Calculated properties

CsCl-type LuAg by DFT-r2SCAN => ΔHf -0.31 eV atom⁻¹
ZnBe3Te4 [P-43m] by DFT-r2SCAN => ΔHf -0.47 eV atom⁻¹
BaAs2Bi [#12] by PET-OMat-S (machine-learned potential) => ΔHf -0.48 eV atom⁻¹
Rb2KNaPb4 [#63] by DFT-r2SCAN => ΔHf -0.34 eV atom⁻¹
NbRu2Ni [#123] by MACE-MPA-0 (machine-learned potential) => ΔHf -0.18 eV atom⁻¹
CoPt3 [#123] by PET-OMat-S (machine-learned potential) => ΔHf -0.08 eV atom⁻¹
AgBiP2S6 [#2] by B3LYP (remark: it relaxed far from the starting structure) => ΔHf -0.29 eV atom⁻¹
GaAlTeO6 [#163] by DFT-HSE06 => ΔHf -1.79 eV atom⁻¹
wurtzite CdS [P63mc] by vdW-DF-cx => ΔHf -0.62 eV atom⁻¹ [observed: formation enthalpy = -149.6 kJ/mol (greenockite)]
CrIr2Rh [#123] by PET-OMat-S (machine-learned potential) => ΔHf -0.19 eV atom⁻¹
SnSe2 [#122] by r2SCAN+D3(BJ) (remark: doubtful: it includes the strain energy of another functional's geometry) => ΔHf -0.37 eV atom⁻¹ [observed: SnSe2 (P-3m1): formation enthalpy = -124.7 kJ/mol (298 K)]
LaUSe4 [#12] by r2SCAN+rVV10 => ΔHf -1.65 eV atom⁻¹
Li2InCl3 [#71] by optB86b-vdW => ΔHf -1.64 eV atom⁻¹
Ag4S3 [I41/amd] by DFT-HSE06 (remark: doubtful: it includes the strain energy of another functional's geometry) => ΔHf 0.04 eV atom⁻¹
CdZnSn2Sb4 [#82] by TM (remark: doubtful: it includes the strain energy of another functional's geometry) => ΔHf 0.04 eV atom⁻¹
MgLuZn [P-62m] by DFT-r2SCAN => ΔHf -0.27 eV atom⁻¹
La3Pd4 [#63] by DFT-r2SCAN => ΔHf -0.84 eV atom⁻¹
Mg2SnGeP4 [I-4] by DFT (LDA) => ΔHf -0.30 eV atom⁻¹
Mg7Rh3 [#12] by DFT-r2SCAN => ΔHf -0.34 eV atom⁻¹
K7Ag5Sb4O16 [P2] by DFT-PBEsol => ΔHf -1.23 eV atom⁻¹
Ca2Os2Si2C [#12] by SCAN+rVV10 => ΔHf -0.55 eV atom⁻¹
Nd3B2N4 [#71] by DFT-r2SCAN => ΔHf -1.49 eV atom⁻¹
LaHg2Bi [#123] by DFT-r2SCAN => ΔHf -0.60 eV atom⁻¹
Ti4Pt5Zn [#123] by DFT-r2SCAN => ΔHf -0.94 eV atom⁻¹
CaBi2O4 [#160] by DFT-r2SCAN => ΔHf -1.73 eV atom⁻¹
Rb2PbHfSe4 [#2], P-1 ordered phase by DFT-r2SCAN => ΔHf -1.35 eV atom⁻¹
Ba2PuZrO6 [#225] by DFT-r2SCAN => ΔHf -3.44 eV atom⁻¹
Ca2TeS [#166] by r2SCAN+rVV10 => ΔHf -2.15 eV atom⁻¹
GaB2N2P [#119] by RPA@r2SCAN => ΔHf -0.38 eV atom⁻¹
Y2Ni3RuGa4 [#115] by DFT-r2SCAN => ΔHf -0.59 eV atom⁻¹
Nd8CoGa3 [#186] by DFT-r2SCAN => ΔHf -0.38 eV atom⁻¹
Hg2SeTe [Pmn21] by DFT-PBEsol => ΔHf -0.17 eV atom⁻¹